formula & symmetry & system & functional & remark & net spin moment of the cell [μB] & largest spin moment on one atom [μB] \\
\hline
Ga$_7$Te$_{10}$ & R32 & gallium-site gold (AuGa) (site 1 of 3), 1 out of 14 & r2SCAN+rVV10 & doubtful & 0.250 & 0.025 \\
chalcopyrite AgGaSe2 & I-42d & Pd substituting for Ag, 1 in 10 & r2SCAN & - & 1 & 0.539 \\
InGaAl2N4 & I-4 & neutral Ga vacancy, 32-atom cell & mBJ & doubtful: the cell, or its vacuum, may be too small for this result & 1 & 0.182 \\
SrI$_4$ & P$\bar{1}$ & neutral iodine-site vacancy (VI) (next to 1 I and 3 Sr), simulation box of 30 atoms & r2SCAN & - & 1 & 0.441 \\
CuAsO4 & C2/c & N substituting for O (site 2 of 2), 12.5% N & BLYP & - & 1 & 0.615 \\
NaRhSe$_2$ & R$\bar{3}$m & rhodium-site chromium (CrRh), 1 out of 7 & mBJ & - & 3 & 2.773 \\
Li2HgBr4 & P-42m & neutral Br vacancy, 28-atom cell & optB88-vdW & - & 0.982 & 0.281 \\
ZnMoO4 & - & B substituting for Zn in a sheet, 1 in 6 & r2SCAN & - & 1 & 0.438 \\